{"formula": "Al2SbP", "sg": "I-42d", "xc": "derived from G0W0 from HSE06", "E_g(G0W0) − E_g(HSE06) [eV]": 0.37}